First-principles data

We ran r²SCAN on rhombohedral Cu$_{6}$Ir (space group No. 166) and found that its conventional cell volume (hexagonal axes) is 253.5 Å³ and its number of atoms in the cell is 21.
We ran AM05 on trigonal Zn$_{8}$S$_{7}$Se (space group No. 156) and found that its conventional cell volume is 323.5 Å³ and its number of formula units Z is 1.
We ran EAM (force field) on PtNi2 (space group P-3m1) and found that its conventional cell volume (3 atoms) is 36.11 Å³.
When trigonal SnNa$_{2}$STe$_{2}$ (space group No. 156) is calculated with r²SCAN, the conventional cell volume is 166.7 Å³ and the number of atoms in the cell is 6.